## cubic MoNb$_3$ (#225)
r²SCAN results
E above hull: 21 meV/atom
cohesive energy: 6.29 eV per atom
electronic DOS g(E$_F$): 1.08 per eV per atom
bare electronic specific heat coefficient γ: 10.16 mJ/(mol K²)
density: 9.00 g/cc
expt.: Nb0.75Mo0.25 (alloy, bcc, Im-3m): Sommerfeld coefficient = 4.52 mJ/(mol K²)

## orthorhombic Zn$_6$Rh$_5$ (#71)
r²SCAN results
E above hull: 67 meV/atom
cohesive energy: 3.65 eV per atom
electronic DOS g(E$_F$): 0.51 per eV per atom
bare electronic specific heat coefficient γ: 13.3 mJ/(mol K²)
density: 9.71 g/cc

## Ni7GeP2 (I4/mmm)
r²SCAN results
E above hull: 2 meV/atom
cohesive energy: 4.75 eV per atom
electronic DOS g(E$_F$): 0.54 per eV per atom
bare electronic specific heat coefficient γ: 12.6 mJ/(mol K²)
density: 7.94 g/cc

## TaFeB (P-62m)
PBEsol+DMFT results
Sommerfeld coefficient γ: 5.733 mJ/(mol K²)

## trigonal Al$_2$CrTa$_3$C$_2$ (#156)
r²SCAN results
E above hull: 99 meV/atom
cohesive energy: 6.67 eV per atom
electronic DOS g(E$_F$): 0.33 per eV per atom
bare electronic specific heat coefficient γ: 6.32 mJ/(mol K²)
density: 10.1 g/cc
formation enthalpy with spin-orbit coupling: -0.453 eV per atom

## cubic ZnMg$_3$S$_4$ (#215)
r²SCAN results
50 K vibrational entropy: 16.8 J/(mol K)
100 K vibrational entropy: 58.4 J/(mol K)
200 K vibrational entropy: 143.2 J/(mol K)
298 K vibrational entropy: 209.6 J/(mol K)
600 K vibrational entropy: 339.2 J/(mol K)
1000 K vibrational entropy: 439.2 J/(mol K)

## ScCr2Ga4 (I4/mmm)
r²SCAN results
E above hull: 29 meV/atom
cohesive energy: 3.50 eV per atom
electronic DOS g(E$_F$): 0.32 per eV per atom
bare electronic specific heat coefficient γ: 5.32 mJ/(mol K²)
density: 6.42 g/cc

## TiMnGa4 (P4/mmm)
r²SCAN results
E above hull: 125 meV/atom
cohesive energy: 3.43 eV per atom
electronic DOS g(E$_F$): 0.13 per eV per atom
bare electronic specific heat coefficient γ: 1.86 mJ/(mol K²)
density: 6.10 g/cc

## tetragonal Ga$_4$P$_2$AsSb (#111)
PET-OMAD-S (machine-learned potential) results
lowest ω$_{opt}$(Γ) (< 0 if imaginary): 69.17 cm⁻¹
linear CTE α$_{avg}$ (300 K): 6.675 ×10⁻⁶ K⁻¹
mode-averaged Grüneisen parameter at T = 300 K: 0.791
C$_p$ at 300 K: 183.68 J/(mol K)
entropy S at T = 298.15 K: 253.20 J/(mol K)

## orthorhombic HfTiZrN$_3$ (#44)
PBEsol+DMFT results
Sommerfeld coefficient γ: 6.048 mJ/(mol K²)

## orthorhombic Ir$_5$CoMo$_2$ (#38)
r²SCAN results
E above hull: 21 meV/atom
cohesive energy: 6.75 eV per atom
electronic DOS g(E$_F$): 0.64 per eV per atom
bare electronic specific heat coefficient γ: 12.00 mJ/(mol K²)
density: 17.91 g/cc
formation enthalpy with spin-orbit coupling: -0.293 eV per atom

## orthorhombic AlY$_6$Se$_4$ (#63)
r²SCAN+rVV10 results
E above hull: 0.0 meV/atom
cohesive energy: 5.29 eV per atom
electronic DOS g(E$_F$): 0.55 per eV per atom
bare electronic specific heat coefficient γ: 14.3 mJ/(mol K²)
density: 5.27 g/cc

## tetragonal Ni$_5$Co (#123), -0.8% uniaxial strain along [110]
PBEsol+DMFT results
Sommerfeld coefficient γ: 132.42 mJ/(mol K²)

## cubic HgTe (#216)
GGA-PBEsol results
mode-averaged Grüneisen parameter at T = 300 K: 0.546
C$_p$ at 300 K: 49.10 J/(mol K)
entropy S at T = 298.15 K: 106.42 J/(mol K)
expt.: Grüneisen parameter = -1.2 (limit T to 0 K, from thermal data), heat capacity = 53.8 J/(mol K) (300 K), standard entropy = 27 cal/(mol K) (298 K)

## hexagonal Pt$_3$SrSi$_2$ (#191)
r²SCAN results
E above hull: 67 meV/atom
cohesive energy: 5.59 eV per atom
electronic DOS g(E$_F$): 0.60 per eV per atom
bare electronic specific heat coefficient γ: 8.46 mJ/(mol K²)
density: 11.45 g/cc
formation enthalpy with spin-orbit coupling: -0.870 eV per atom

## orthorhombic In$_{11}$Pd$_6$Y$_5$ (#65)
r²SCAN results
E above hull: 37 meV/atom
cohesive energy: 3.97 eV per atom
electronic DOS g(E$_F$): 0.34 per eV per atom
bare electronic specific heat coefficient γ: 17.6 mJ/(mol K²)
density: 8.04 g/cc